At the r2SCAN with spin–orbit coupling level, monoclinic Bi$_{2}$OS$_{2}$ (space group C2/m) shows a valence spin splitting of 0.00 meV, a valence spin splitting coefficient α of 0.00 eV Å, a conduction spin splitting of 0.00 meV and a conduction spin splitting coefficient α of 0.00 eV Å. At the r2SCAN with spin–orbit coupling level, C17H16HgO2S2 (space group P21) shows a valence spin splitting of 2 meV and a conduction spin splitting of 0.00 meV. According to r2SCAN with spin–orbit coupling, monoclinic Ca$_{2}$F$_{8}$GaIn (space group P2/m) has a valence spin splitting of 0.00 meV, a valence spin splitting coefficient α of 0.00 eV Å, a conduction spin splitting of 0.00 meV and a conduction spin splitting coefficient α of 0.00 eV Å. At the r2SCAN with spin–orbit coupling level, rhombohedral barium hexafluorohafnate (space group R$\bar{3}$m) shows a valence spin splitting of 0.00 meV, a valence spin splitting coefficient α of 0.00 eV Å, a conduction spin splitting of 0.00 meV and a conduction spin splitting coefficient α of 0.00 eV Å. According to r2SCAN with spin–orbit coupling, orthorhombic NaO$_{4}$ScZr (space group Pmc2$_{1}$) has a valence spin splitting of 0.00 meV and a conduction spin splitting of 0.00 meV. At the r2SCAN with spin–orbit coupling level, cubic Cs$_{3}$O$_{3}$Sb (space group P2$_{1}$3) shows a valence spin splitting of 0.00 meV and a conduction spin splitting of 3 meV. At the r2SCAN with spin–orbit coupling level, monoclinic Ac$_{2}$HfRb$_{2}$S$_{6}$ (space group C2/m) shows a valence spin splitting of 0.00 meV, a valence spin splitting coefficient α of 0.00 eV Å, a conduction spin splitting of 0.00 meV and a conduction spin splitting coefficient α of 0.00 eV Å. According to r2SCAN with spin–orbit coupling, trigonal Br$_{6}$SnTlY (space group P$\bar{3}$1c) has a valence spin splitting of 0.00 meV, a valence spin splitting coefficient α of 0.00 eV Å, a conduction spin splitting of 0.00 meV and a conduction spin splitting coefficient α of 0.00 eV Å. According to r2SCAN with spin–orbit coupling, Ba5Al3F19 (space group I4/m) has a valence spin splitting of 0.00 meV, a valence spin splitting coefficient α of 0.00 eV Å, a conduction spin splitting of 0.00 meV and a conduction spin splitting coefficient α of 0.00 eV Å. At the r2SCAN with spin–orbit coupling level, cubic Au$_{3}$Sb$_{4}$Sc$_{3}$ (space group I$\bar{4}$3d) shows a valence spin splitting of 52 meV and a conduction spin splitting of 0.00 meV. According to r2SCAN with spin–orbit coupling, C40 chromium disilicide (space group P6$_{2}$22) has a valence spin splitting of 0.00 meV and a conduction spin splitting of 0.00 meV. According to r2SCAN with spin–orbit coupling, orthorhombic La$_{2}$N$_{3}$OTa (space group Immm) has a valence spin splitting of 0.00 meV, a valence spin splitting coefficient α of 0.00 eV Å, a conduction spin splitting of 0.00 meV and a conduction spin splitting coefficient α of 0.00 eV Å. According to r2SCAN with spin–orbit coupling, C5H11N3S (space group P21/c) has a valence spin splitting of 0.00 meV, a valence spin splitting coefficient α of 0.00 eV Å, a conduction spin splitting of 0.00 meV and a conduction spin splitting coefficient α of 0.00 eV Å. At the r2SCAN with spin–orbit coupling level, hexagonal Cl$_{3}$I$_{3}$La$_{2}$ (space group P$\bar{6}$) shows a valence spin splitting of 0.00 meV and a conduction spin splitting of 0.00 meV. At the r2SCAN with spin–orbit coupling level, MgScInTe3 (space group Cmcm) shows a valence spin splitting of 0.00 meV, a valence spin splitting coefficient α of 0.00 eV Å, a conduction spin splitting of 0.00 meV and a conduction spin splitting coefficient α of 0.00 eV Å. According to r2SCAN with spin–orbit coupling, Cs2SrPbCl6 (space group Fm-3m) has a valence spin splitting of 0.00 meV, a valence spin splitting coefficient α of 0.00 eV Å, a conduction spin splitting of 0.00 meV and a conduction spin splitting coefficient α of 0.00 eV Å.